Simulation summary

Crystal & Space group & Functional & Magnitude of the spin contribution to the cobalt magnetic moment in the presence of SOC [μ_B] & Total m$_s$ (with SOC) [μB per formula unit] \\
\hline
cubic Ca1 Co4 Sb12 & No. 204 & DFT (r2SCAN) & 0.50 & 1.77 \\